DFT results

SnSSe [Cm], free-standing 2D crystal, 1 layer thick; PBE+D3(BJ); enthalpy of formation: -0.36 eV/atom
AlMnSi [P4/nmm], transition: Curie; PBE force theorem; θ_CW (magnetic force theorem): 708 K; energy width of the spin-wave dispersion within the force-theorem approach: 401 meV; spin-wave stiffness constant (magnetic force theorem): 265 meV Å²
Al2RhNi [P4/mmm]; DFT (LDA) (remark: without LO-TO splitting); highest phonon wavenumber at q = 0 (without LO–TO splitting): 421 cm⁻¹
GaNaK2P2 [Ibam]; HSE06 under pressure (with r²SCAN+rVV10's cells and pressures); dE_g/d ln V of the lowest direct gap (HSE06): -5.34 eV
NaCu2S2 [P-3m1]; r²SCAN, from the Fermi surface; directionally averaged Drude plasma energy: 2.80 eV
Mg3Na2Cl8 [R-3m]; the RPA on the volume (on PBEsol's orbitals); RPA equilibrium volume: 23.06 A^3/atom
Zn2BaAs2 [P-3m1]; DFT-PBE; mass density: 5.64 g/cm3; cohesive energy (E_coh): 2.67 eV/atom
Al3Ca2Na [P63/mmc]; PET-OMat, quasi-harmonic to first order (on a structure that the potential relaxed and DFT didn't); MLIP-predicted CLTE at T = 300 K, averaged over the three axes: 24.7 ppm/K; linear thermal expansion coefficient along the a axis at 300 K from a machine-learning potential: 33.2 ppm/K; linear thermal expansion coefficient along the b axis at 300 K from a machine-learned potential: 33.2 ppm/K; coefficient of linear thermal expansion parallel to c at 300 K (machine learning force field): 7.8 ppm/K
thallium tetrachloroaurate [I4/mcm]; DFT-HSE06; calculated E_g^dir: 1.73 eV
Ge3N4 [P31c], +2% biaxial strain in the (0001) plane; DFT (LDA) (remark: doubtful); directional harmonic mean hole mass ⟨1/m_h*⟩⁻¹: 1.324 m0
Tl3MoO4(HSeO3)·2H2O [P1]; DFT-HSE06; calculated E_gap: 4.26 eV
BiBO [Pca21]; r²SCAN, of the electrons alone, at long wavelengths; index of refraction: 2.038; linear birefringence: 0.056; vs experiment: BiB3O6 (C2): refractive index 1.7854 (single crystal, middle principal value)